Computed values

## BeZnSeTe [#156], pressure: 1.5 GPa
PET-OMat-S (machine-learned potential) results
mean lattice thermal conductivity at 300 K: 19.18 W/(m K)
lattice thermal conductivity across the c axis at 300 K: 21.13 W/(m K)
lattice thermal conductivity along the c axis at 300 K: 15.30 W/(m K)
mean lattice thermal conductivity at 300 K with a single isotope of each element: 20.86 W/(m K)

## B2NP [#122], pressure: 3 GPa
PET-MAD-S 1.6 (machine-learned potential) results
mean lattice thermal conductivity at 300 K: 192.0 W/(m K)
lattice thermal conductivity across the c axis at 300 K: 200.8 W/(m K)
lattice thermal conductivity along the c axis at 300 K: 174.5 W/(m K)
mean lattice thermal conductivity at 300 K with a single isotope of each element: 205.6 W/(m K)